With DFT (r2SCAN), we obtain for Mo4Se3 [R-3m] an atomic volume of 17.7 Å³/atom. Calculations on SrZrO2S [P4mm] with SevenNet-l3i5 (machine-learned potential) yield an E_form of -2.80 eV per atom. Calculations on nitrogen substituting for oxygen complexed with fluorine substituting for oxygen in rutile tin(IV) oxide [P4_2/mnm] with PBE0 yield a (+/0) thermodynamic transition level above the valence band edge of 2.28 eV. Calculations on the AlAsP (56.25% P)/GaAsP (68.75% P) heterojunction, pseudomorphic on GaP(001) with HSE06 with spin–orbit coupling yield a CBM of the second layer relative to the first layer of 0.572 eV, a VBM of the first layer relative to the second layer of -0.506 eV, a calculated band gap E_g of the first layer of 1.872 eV and a calculated band gap E_g of the second layer of 1.939 eV. With DFT (r2SCAN), we obtain for TiAu2Zn6 [C2/m] a PDOS(E_F) of titanium 3d orbitals per eV per atom of Ti of 1.40, a PDOS(E_F) of gold 5d orbitals per eV per atom of Au of 0.069 and a PDOS(E_F) of zinc 3d orbitals per eV per atom of Zn of 0.006. Calculations on PrPdSb [P63/mmc] with DFT (r2SCAN) yield an average QTAIM charge of Pr of 1.64 e, an average QTAIM charge of Pd of -0.86 e and an average QTAIM charge of Sb of -0.79 e. Calculations on C12H14CaN2O8 [C2/m] with hybrid DFT (HSE06) yield a calculated single-layer band gap of 4.20 eV. Calculations on NaP4N7 [C2/c] (T/K = 300) with DFT (r2SCAN) yield a lattice thermal conductivity along the a axis of 13 W/mK, a b-axis lattice thermal conductivity of 18 W/mK and a κ_L along c of 30 W/mK. Calculations on Sm4O4Se3 [Amm2] (T/K = 600) with DFT (r2SCAN) yield a median group velocity of heat-carrying phonons along the direction of lowest thermal conductivity of 1.8 km s⁻¹ and a median τ_ph (heat carriers, lowest-κ direction) of 13 ps. With r2SCAN+rVV10, we obtain for RbUOS2 [P2_1/m] a total magnetic moment per atom of 0.00 μB/atom. Calculations on Ca2MnPt4Si3 [P-4m2] with DFT (r2SCAN) (remark: metallic, and in good metals electrons carry most of the heat) yield a K/G of 4.61, a longitudinal sound velocity v_L of 4.24 km s⁻¹, a sound velocity v_T (shear mode) of 1.74 km s⁻¹, a Debye velocity of 1.97 km s⁻¹, a θ_D of 225 K and a minimum lattice contribution to the thermal conductivity of 0.63 W/mK. With DFT (r2SCAN), we obtain for the Mössbauer hyperfine parameters of 193Ir in MgIrCuIn [F-43m] an Ir isomer shift δ (vs. Ir metal) of 0.10 mm/s and an Ir quadrupole splitting of 0.00 mm/s. Calculations on O [P42/mnm] (at 2 GPa) with PET-OMat-S+D3(BJ) (machine-learned potential) yield an atomic volume of 15.1 Å³/atom. Calculations on hole carriers in lead zirconium oxide (PbZrO3) [R-3] with r2SCAN with spin–orbit coupling yield a thermopower at room temperature for a doping level of 1e+18 cm⁻³ of 503 μV K⁻¹, a thermopower at room temperature for a doping level of 1e+19 cm⁻³ of 308 μV K⁻¹, a thermopower at room temperature for a doping level of 1e+20 cm⁻³ of 142 μV K⁻¹ and a thermopower at room temperature for a doping level of 1e+21 cm⁻³ of 42 μV K⁻¹. With DFT (r2SCAN), we obtain for YAu8Al2 [C2/m] a ρλ along the worst axis of 27.0 ×10⁻¹⁶ Ω m². Calculations on Sn2BiSbS5 [R3m] with DFT (LDA) yield a mean density of states in a window of roughly ±0.2 eV centred on E_F of 0.132 states/eV per atom.